According to r2SCAN+rVV10, tetragonal Sr5Se4S [I4/mmm] has a m*_DOS (electrons) of 0.92 m_0, an effective density of states in the conduction band at room temperature of 2.2e+19 per cm³, an energy offset of the second conduction band from the first of 0.06 eV, a hole effective mass of 0.85 m_0, a hole DOS mass mdh of 1.6 m_0 and an effective density of states at the valence band edge at room temperature of 4.9e+19 per cm³.